DFT results

monoclinic Ti3MoAl4 (C2/m, #12); r²SCAN+SOC; unit cell volume: 251.1 Å³; number of formula units Z: 2; volume per atom: 15.69 Å³
monoclinic CaIn2SiGe (C2/m, #12); HSE06; unit cell volume: 496.5 Å³; number of formula units Z: 4
FeSi-type RuGe; r2SCAN; unit cell volume: 114.6 Å³; number of atoms in the cell: 8; volume per atom: 14.32 Å³
triclinic Li2SiGe3As6 (P1, #1); HSE06; unit cell volume: 270.7 Å³; number of atoms in the cell: 12
tetragonal Sc2ZrZn5 (I4/mmm, #139); r2SCAN; unit cell volume (Z = 2): 273.6 Å³; volume per atom: 17.10 Å³
rhombohedral Ca3Ni7Si2 (R-3m, #166); r2SCAN; unit cell volume (hexagonal axes): 524.9 Å³; number of atoms in the cell: 36
monoclinic MnAuI6 (C2/m, #12); r²SCAN+U+rVV10; unit cell volume (16 atoms): 608.6 Å³
SnMgO2 (P4/nmm); PET-OMat-S+D3(BJ) (machine-learned potential); unit cell volume: 115.6 Å³; number of formula units Z: 2
monoclinic K3BiPu2O9 (C2, #5); r²SCAN+U; unit cell volume (Z = 2): 490.2 Å³
Ti6MnCo (I4/mmm); SevenNet-0 (machine-learned potential); unit cell volume: 249.7 Å³; number of formula units Z: 2; volume per atom: 15.61 Å³
tetragonal Zr3Cu4Cd (P4/mmm, #123); r2SCAN; unit cell volume (Z = 1): 134.6 Å³
rhombohedral SnBiSbTe4 (R3m, #160); rev-vdW-DF2; unit cell volume (hexagonal axes, 21 atoms): 701.0 Å³
orthorhombic Sr2TiSnO6 (Pmm2, #25); MACE-MPA-0 (machine-learned potential); unit cell volume (Z = 1): 131.3 Å³; volume per atom: 13.13 Å³
cubic BaPtSb (P213, #198); r2SCAN; unit cell volume (12 atoms): 360.4 Å³
tetragonal Na2CuAsS4 (I-4, #82); r2SCAN; unit cell volume: 354.1 Å³; number of formula units Z: 2
orthorhombic Na2CoOTe (Ima2, #46); r2SCAN; unit cell volume (Z = 4): 356.4 Å³; volume per atom: 17.82 Å³
cubic Mn3ZnN (Pm-3m, #221); PBE (remark: not the ground state); unit cell volume: 54.12 Å³; number of atoms in the cell: 5
tetragonal Ta4MoFe3 (I4/mmm, #139); MACE-MPA-0 (machine-learned potential); unit cell volume (Z = 4): 482.5 Å³
tetragonal LuCoC2 (P4/nmm, #129); r2SCAN; unit cell volume: 85.30 Å³; number of formula units Z: 2
tetragonal ScPd5Si (P4/mmm, #123); r2SCAN; unit cell volume: 108.1 Å³; number of atoms in the cell: 7
triclinic TaVMoO8 (P1, #1); PBEsol; unit cell volume (Z = 1): 145.7 Å³
rhombohedral CuO (R3m, #160); r2SCAN; unit cell volume (hexagonal axes, Z = 9): 200.8 Å³
Pr3SbO7 (Cmcm); r2SCAN; unit cell volume (Z = 4): 647.7 Å³
hexagonal Cs2MgHgF6 (P63/mmc, #194); HSEsol; unit cell volume (40 atoms): 680.8 Å³
cubic CoS (F-43m, #216); AM05; unit cell volume (Z = 4): 116.8 Å³
orthorhombic MgGeCS (Pmm2, #25); PET-MAD-S 1.6 (machine-learned potential); unit cell volume (4 atoms): 67.16 Å³
hexagonal LiZr3 (P63/mmc, #194); r²SCAN+SOC; unit cell volume (8 atoms): 170.6 Å³; volume per atom: 21.33 Å³
monoclinic SnGeSSe (Cm, #8); r2SCAN; unit cell volume (8 atoms): 198.4 Å³
monoclinic La4O5Se (C2/m, #12); PBE; unit cell volume (Z = 2): 381.2 Å³
orthorhombic NaNiNO4 (Pnma, #62); PBE+U; unit cell volume (Z = 4): 362.9 Å³; volume per atom: 12.96 Å³
orthorhombic Ti3GeO8 (Pmmm, #47); r²SCAN+D3(BJ); unit cell volume: 120.9 Å³; number of formula units Z: 1
CaMg2Ru (Cmcm); PBEsol; unit cell volume: 345.5 Å³; number of atoms in the cell: 16; volume per atom: 21.59 Å³